{"compound": "CuSnO2", "space_group": "P4mm", "system": "two-dimensional (2D) nanosheet, layer number N = 1", "method": "PBE+D3(BJ)", "cleavage energy [J m⁻²]": 0.4}
{"compound": "Zr3Sn", "space_group": "P63/mmc", "method": "r²SCAN", "energy relative to competing phases [meV atom⁻¹]": 37, "density of states at the Fermi level [per eV per atom]": 0.80}
{"compound": "LiNiSi2", "space_group": "Fm-3m", "method": "r²SCAN", "E_f [eV per atom]": -0.1}
{"compound": "Ga4SeS3", "space_group": "P3m1", "system": "+2.4% strain along the [1-100] axis, no transverse cell relaxation", "method": "HSE06@PBE", "theoretical direct gap E_g,dir [eV]": 1.882}
{"compound": "LiRaH3", "space_group": "Pm-3m", "method": "r²SCAN", "volume [A^3/atom]": 14}
{"compound": "TiTcP", "space_group": "Pnma", "method": "GGA-PBE", "volume [A^3/atom]": 14}
{"compound": "CsHg2AlS4", "space_group": "C2221", "method": "r²SCAN", "E_f [eV per atom]": -0.8}
{"compound": "Na2LiF3", "space_group": "Immm", "method": "GGA-PBEsol", "avg. distance from Na to its 6 NNs [Å]": 2.265}
{"compound": "AgMo6S8 Chevrel phase", "method": "r²SCAN+rVV10", "theoretical energy gap [eV]": 0.0, "experiment": "band gap = 0 eV (Chevrel, a metal, no gap)"}
{"compound": "zinc-blende ZnS", "space_group": "F-43m", "method": "GW (G0W0 from PBE)", "theoretical energy gap [eV]": 3.4, "experiment": "band gap = 3.54 eV (zincblende, 300 K, direct)"}
{"compound": "Rb2Li2HfSe4", "space_group": "P42/mcm", "method": "r²SCAN", "density [g cm⁻³]": 4.18, "energy relative to competing phases [meV atom⁻¹]": 18, "atomisation energy per atom [eV per atom]": 3.86}
{"compound": "HfSe5", "space_group": "Cmcm", "method": "r²SCAN+rVV10", "E_f [eV per atom]": -0.8}